First-principles data

## ThSb2O7 (Imma), wavelength: 248, thickness: 2000, diameter: 80, bias: 5, gap: HSE06, bands: semilocal, electron mobility: 65, hole mobility: 2.8
HSE06, with r2SCAN's spin-orbit correction results
remark: with an input set by hand
calculated energy gap of the photodiode's absorbing layer: 3.57 eV

## ScSbTe3 (Pnma)
HSE06, with r2SCAN's spin-orbit correction results
calculated energy gap of the photodiode's absorbing layer: 0.93 eV

## BaSrCe2O6 (Pmc2_1), wavelength: 248, thickness: 2000, diameter: 50, bias: 3, gap: HSE06, bands: semilocal
HSE06, with r2SCAN's spin-orbit correction results
calculated energy gap of the photodiode's absorbing layer: 3.94 eV

## orthorhombic LaGaO3 (Pnma)
HSE06, with r2SCAN's spin-orbit correction results
calculated energy gap of the photodiode's absorbing layer: 5.42 eV

## In4Te3 (Pnnm)
HSE06, with r2SCAN's spin-orbit correction results
calculated energy gap of the photodiode's absorbing layer: 0.44 eV